Calculations on Hf2 Se3 Te3 Ti1 in P3m1 with rVV10 yield a volume of the unit cell (Z = 1) of 247.5 Å³.
Calculations on O1 S3 Sr4 in Pm-3m with PET-OMAD-S+D3(BJ) (machine-learned potential) yield a cell volume V (Z = 1) of 189.7 Å³.
With DFT-LDA, we obtain for Ga1 Sb1 Si1 in P-3m1 a cell volume (Z = 2) of 149.3 Å³.
Calculations on Ba1 P2 Pb2 in R-3m with r²SCAN yield a volume of the conventional unit cell (hexagonal axes) of 461.7 Å³ and a number of formula units Z of 3.